First-principles data

| Compound | Symmetry | Method | Result |
|---|---|---|---|
| triclinic BaHgGe2O6 | P-1 | r²SCAN | unit cell volume (Z = 2) 321.4 Å³ |
| cubic ZrV3C4 | Pm-3m | optB88-vdW | unit cell volume 81.40 Å³; number of atoms in the cell 8; volume per atom 10.18 Å³ |
| trigonal Cs8Hf4SbF21 | P3m1 | r²SCAN | unit cell volume (Z = 1) 757.9 Å³ |
| cubic RuGe | Pm-3m | LDA | unit cell volume (Z = 1) 26.46 Å³; volume per atom 13.23 Å³ |